{"compound": "Ag2InGaSe4", "space_group": "No. 82", "system": "start: r²SCAN, carriers: electrons", "method": "G0W0@r²SCAN", "electron mass by G0W0, in the lightest direction [mₑ]": 0.11, "electron mass by G0W0, in the heaviest direction [mₑ]": 0.11, "assured density-of-states mass of the electrons by G0W0 [mₑ]": 0.11, "complexity factor of the electrons by G0W0": 0.9, "assured complexity factor of the electrons by G0W0": 0.9}